In4Sb3Bi [Amm2] by r²SCAN → volume of the unit cell 577.1 Å³, number of atoms in the cell 16
K2AuSb [Cmcm] by r²SCAN+rVV10 → volume of the unit cell 525.8 Å³, number of formula units Z 4